PtSrTeO6 (P312), (0001) biaxial strain, ε = -4.5% / HSE06+BSE / energy of the lowest bright exciton: 4.032 eV